Calculated properties

With r2SCAN with HSE06 band edges, we obtain for an oxygen vacancy (V_O) in Ba3Lu4O9 (R32) (9d site (0.55, 0, 0)) (remark: further charges may be stable; The perfect crystal gains by a distortion that a defect or a carrier set off in another calculation, so it is probably unstable at 0 K, and these numbers are for the undistorted form; From another starting structure this defect rearranged the whole cell, so a lower form exists, its energies are upper limits, and its levels may be wrong) an emission width at 300 K (hole capture at charge +1) of 0.56 eV. Calculations on Mg2HgZn3Te6 (P3m1) with GW (G0W0 from r2SCAN) yield a theoretical band gap of 1.54 eV. Calculations on YCu2Sb2 (P4/nmm) with r2SCAN+rVV10 yield a density of 7.37 g/cm³, an energy above competing phases of 215 meV/atom, a cohesive energy of 4.00 eV/atom and a states at Fermi level of 0.24 per eV per atom. Calculations on In4GaSn5 (Cmmm) with r²SCAN yield an interband ε2 (3 eV) of 6.9 and an interband ε2 (5 eV) of 1.3. With r2SCAN+U, we obtain for AgNiInF6 (P-31c) a mean phonon frequency (Ag) of 83 cm-1, a mean phonon frequency (Ni) of 231 cm-1, a mean phonon frequency (In) of 175 cm-1 and a mean phonon frequency (F) of 289 cm-1. Calculations on orthopyroxene MgGeO3 with r²SCAN yield a rms displacement at 298 K (Mg, a) of 0.071 Å, a rms displacement at 298 K (Mg, b) of 0.079 Å, a rms displacement at 298 K (Mg, c) of 0.076 Å, a rms displacement at 298 K (Ge, a) of 0.063 Å, a rms displacement at 298 K (Ge, b) of 0.060 Å and a rms displacement at 298 K (Ge, c) of 0.066 Å. With r²SCAN, we obtain for a neutral platinum vacancy (V_Pt) (10-fold site) in MoPt2Si3 (Pmc2_1) (pure-element reservoirs, 24-atom supercell) a formation energy of 2.51 eV. Calculations on CdTlAsSe (R3m) with GGA-PBEsol yield a lowest optical phonon at the zone centre (negative if imaginary) of 29.81 cm⁻¹. With r2SCAN+rVV10, we obtain for Cs3AuCl2 (Immm) a field gradient Vzz (Cl) of 0.15 ×10²¹ V/m², a field gradient's asymmetry (Cl) of 0.57, a quadrupole coupling size (Cl) of 0.297 MHz and a highest NQR line (Cl) of 0.156 MHz. With r2SCAN+U, we obtain for Zn5MnO4(BO3)2 (Pmc2_1) a plasma frequency of 0.99 eV, a rms Fermi velocity of 1.82 ×10⁵ m/s, a resistivity times mean free path of 100 ×10⁻¹⁶ Ω m², a lowest plasma frequency of 0.23 eV, a highest plasma frequency of 1.31 eV and a resistivity times mean free path along best axis of 56.8 ×10⁻¹⁶ Ω m². Calculations on Mn2SnPb3 (Fmm2) (-1.2% biaxial strain parallel to (001)) with PET-OMat-S (machine-learned potential) yield an energy relative to the unstrained cell of 2.630 meV/atom and a mean in-plane stress, positive in tension of -1.600 GPa. Calculations on Sr2ZnPdO5 (Cmc2_1) with r²SCAN yield an electron effective mass of 1.20 electron masses. With r2SCAN+rVV10, we obtain for tetragonal CuInS2(101) covered by tetragonal ZnSiAs2(101), fit 2 a work of separation of 0.87 J/m², a shortest distance across of 2.32 Å and an interface dipole of -0.29 eV. Calculations on R-3m KDyS2(0001) on Pnnm Bi2O2S(021) with r2SCAN+rVV10 with HSE06 band edges (remark: 4f levels left out) yield a valence offset (film less substrate) of 0.77 eV. Calculations on BaIrZn2Al (P4/mmm) with r²SCAN yield a quadrupole coupling size (Zn) of 48.8 MHz, a highest NQR line (Zn) of 14.6 MHz, a field gradient Vzz (Al) of -8.01 ×10²¹ V/m², a field gradient's asymmetry (Al) of 0.00, a quadrupole coupling size (Al) of 28.4 MHz and a highest NQR line (Al) of 8.52 MHz. With r²SCAN, we obtain for Pt2HfIn (P6_3/mmc) a unscreened plasma energy of free electrons of 4.53 eV, a least unscreened plasma energy over polarisations of 3.44 eV, a lowest plasmon of 13.16 eV, a sunlight absorbed by an opaque piece of 51 %, a daylight through a 10 nm film of 41 % and a width of hyperbolic range of 0.00 eV.